Calculated properties

cubic GeMnRhRu (space group F-43m)
functional: r2SCAN
remark: other calculations of this phase find no net moment
total spin moment: 4.09 μB/formula unit

CoMoTeO6 (space group P21212)
functional: r²SCAN+U+rVV10
total spin moment: 0.00 μB/formula unit

trigonal FeMn2O3 (space group P-3m1)
functional: r2SCAN
total spin moment: 0.00 μB/formula unit

Heusler Co2GeTi
functional: LDA
total spin moment: 1.46 μB/formula unit

hexagonal Cu3HfNaO6Ti (space group P6322)
functional: r2SCAN
total spin moment: 0.00 μB/formula unit

orthorhombic Cu2La2Pd3 (space group Cmcm)
functional: r2SCAN
total spin moment: 0.00 μB/formula unit

monoclinic F6H3N (space group P21)
functional: r²SCAN+rVV10
total spin moment: 0.00 μB/formula unit

orthorhombic CdCeCsTe3 (space group Cmcm)
functional: r²SCAN+rVV10
total spin moment: 0.00 μB/formula unit